Calculated properties

Crystal  Space group  Theory  Theoretical band gap in mBJ [eV]
LiBa4AsSe3  P63/mmc  mBJ  1.85
SrCaPb  Pnma  mBJ  0.65
aluminium oxide hydroxide  R3m  mBJ  8.42